* WFePd14 (#123): r²SCAN local magnetic moment on W -0.11 Bohr magnetons, local magnetic moment on Fe 3.58 Bohr magnetons
* MgSe2O5 (#60), native O interstitial, in the growth that favours it most: r²SCAN with HSE06 band edges (remark: further charges may be stable) E_f(q = 0, EF = E_VBM) 2.73 eV, E_f(q = -1, EF = E_VBM) 4.73 eV, E_f(q = -2, EF = E_VBM) 7.16 eV
* cubic ZrRh3(100)/monoclinic Al2O3(100) interface: r²SCAN+rVV10 shortest interfacial contact distance 2.25 Å, interface dipole barrier 1.48 eV
* D03 Fe3Ge: r²SCAN+SOC local orbital moment on Ge for spin quantisation along the a axis 0.002 Bohr magnetons
* Na2HfSi2O7 (#2), Na vacancy, site 2i at 0.24 0.39 0.11: r²SCAN with HSE06 band edges (remark: further charges may be stable) 0–0 transition energy for electron capture starting from charge state 0 5.09 eV, relaxation energy for electron capture in charge state 0 1.62 eV, mean phonon energy of the q → q − 1 electron-capture transition with q = 0 68 meV, S (Huang–Rhys, lower bound) for e⁻ capture at q = 0 23.7, classical activation energy for non-radiative electron capture by a centre of charge 0 1.87 eV, emission peak energy for radiative electron capture in charge state 0 3.47 eV
* CaCu2F8 (#97): r²SCAN electric field gradient (EFG) Vzz at calcium nuclei 0.35 ×10²¹ V/m², EFG asymmetry parameter η at the Ca site 0.15, absolute value of the nuclear quadrupole coupling constant of calcium 0.343 MHz, highest zero-field quadrupole resonance frequency of the Ca nuclei 0.073 MHz, electric field gradient (EFG) Vzz at copper nuclei -24.2 ×10²¹ V/m², EFG asymmetry parameter η at the Cu site 0.03
* LiNb3V8In4 (#221): r²SCAN largest local moment 2.28 Bohr magnetons, μ_0M_s 0.00 T, modulus of the electron spin polarization P(EF) 0.00 %, energy gain of the FM state over the most stable alternative spin configuration -364.8 meV per magnetic atom
* amorphous Ge–Se (19 at.% Ge and 81 at.% Se): r²SCAN+rVV10 (remark: a learned potential made the glass) harmonic phonon specific heat at 500 K 0.314 J/(g K), harmonic phonon specific heat at 600 K 0.316 J/(g K)
* PbIn2PuO8 (#65): r²SCAN mean atomic volume 13.5 A^3/atom
* ilmenite NaSbO3: r²SCANh net magnetic moment μ 0.00 μB/atom
* Lu3B5O12 (#53), O vacancy, site 4h at 0 0.24 0.07: r²SCAN with HSE06 band edges (remark: further charges may be stable) ZPL energy for hole capture by the 0 charge state 4.18 eV, E_rel (h⁺ capture at q = 0) 1.58 eV, ⟨ħω⟩ (h⁺ capture, initial q = 0) 87 meV, lower bound to the Huang-Rhys S factor for hole capture at a centre in charge state 0 18.0, classical nonradiative hole-trapping barrier (defect charge 0 before capture) 1.07 eV, PL peak position for radiative hole capture by the 0 charge state 2.60 eV
* Ni5Zn4Ga (#123): r²SCAN bare intraband plasma frequency ħω_p 6.02 eV, unscreened plasma energy (minimum over polarisation directions) 5.17 eV, lowest plasmon energy ħω_pl 14.94 eV, −ε′/ε″ (633 nm) 0.60, total solar absorptance of an opaque surface 37 %, luminous transmittance T_lum for a 10 nm thin film 38 %
* cubic Bi2Ir2O7(100)/SiO2(100) [I-42d] interface: r²SCAN+rVV10 shortest interfacial contact distance 1.59 Å, interface dipole barrier -1.23 eV
* SrB2Cl8 (#15): r²SCAN+rVV10 E_above_hull 37 meV atom⁻¹, crystal binding energy relative to isolated atoms 3.89 eV per atom, density 2.43 g/cm³
* Na2NiPtO4 (#10): HSE calculated minimum vertical gap between the valence and conduction bands 2.59 eV, calculated band gap with SOC 2.63 eV
* MgIn2Se4 (#111): PET-OMat-S (machine-learned potential) mean atomic volume 29.6 A^3/atom
* V4O5F7 (P1): r²SCAN+U ⟨q_Bader⟩(V) 2.33 e, ⟨q_Bader⟩(O) -0.87 e, ⟨q_Bader⟩(F) -0.71 e
* tetragonal IrO2(100)/cubic NaH(100) interface: r²SCAN+rVV10 shortest interfacial contact distance 1.56 Å, interface dipole barrier 1.69 eV
* Cu4HfTe4 (#121): r²SCAN density 7.05 g/cm³, energy above the lowest-energy combination of other phases 39 meV atom⁻¹, crystal binding energy relative to isolated atoms 3.80 eV per atom
* YScZnAg (#216): optB88-vdW average DOS within approximately ±0.2 eV of the Fermi level 0.986 states/eV per atom, average Fermi velocity 3.147 10⁵ m/s
* K2PbTe3O12 (R-3m): r²SCAN electric field gradient (EFG) Vzz at potassium nuclei -0.137 ×10²¹ V/m², EFG asymmetry parameter η at the K site 0.00, absolute value of the nuclear quadrupole coupling constant of potassium 0.200 MHz, highest zero-field quadrupole resonance frequency of the K nuclei 0.100 MHz, electric field gradient (EFG) Vzz at lead nuclei 3.17 ×10²¹ V/m², EFG asymmetry parameter η at the Pb site 0.00
* MgHgCd2S4 (#121), Li substitutional on Hg: HSE (remark: further charges may be stable) (+1/−1) defect level above the top of the valence band 0.27 eV, (+1/−1) defect level below the bottom of the conduction band 1.94 eV
* CsAlTiO4 (110) surface (#216): r²SCAN (remark: may be polar) γ_surf 2.04 J m⁻²
* MgCdZn2Se4 (#121): r²SCAN maximum directional lattice thermal conductivity at 300 K from the Boltzmann transport equation with r2SCAN 7.63 W m-1 K-1
* ZrAu2 (110) surface (#139), ZrAu2 termination above ZrAu2: r²SCAN displacement of surface zirconium atoms away from the middle of the slab -0.01 Å, displacement of surface gold atoms away from the middle of the slab 0.01 Å
* ordered Ba3In0.5Ga0.5 (#139): r²SCAN calculated electronic band gap 0.00 eV
* Ag4Ni2TeO7 (#5): r²SCAN+U net magnetic moment μ 0.00 μB/atom
* ZrNbAu2Ge4 (#99): r²SCAN ρλ along the worst axis 50.6 ×10⁻¹⁶ Ω m²
* EuAgTeF (#129): SevenNet-0 (machine-learned potential) incompressibility 53 GPa
* Ba3Sb2P (#189): HSE06+SOC intrinsic electrical conductivity divided by the relaxation time at 300 K 1.3e-05 ×10¹⁸ per Ω m s, intrinsic electrical conductivity divided by the relaxation time at 600 K 0.016 ×10¹⁸ per Ω m s, intrinsic electrical conductivity divided by the relaxation time at 900 K 0.23 ×10¹⁸ per Ω m s
* Rb2AgHgF6 (#225): r²SCAN calculated electronic band gap 0.00 eV
* amorphous Ge–Se–S (18 at.% Ge, 24 at.% Se and 58 at.% S): r²SCAN+rVV10 (remark: a learned potential made the glass; this method failed its lab check; its conductivities tend to be low) thermal conductivity at 100 K from Allen-Feldman theory 0.125 W m-1 K-1, thermal conductivity at 150 K from Allen-Feldman theory 0.135 W m-1 K-1, thermal conductivity at 200 K from Allen-Feldman theory 0.139 W m-1 K-1, thermal conductivity at 250 K from Allen-Feldman theory 0.142 W m-1 K-1, thermal conductivity at 400 K from Allen-Feldman theory 0.145 W m-1 K-1, thermal conductivity at 500 K from Allen-Feldman theory 0.146 W m-1 K-1